DFT results

trigonal intermetallic Ca3Zn2Ga in P-3m1, no. 164 by DFT (PBEsol) => cell volume V 283.3 Å³, number of atoms in the cell 12, volume per atom 23.61 Å³
Ba4Sn3O10 in I4/mmm by SOGGA => cell volume V 503.8 Å³, number of atoms in the cell 34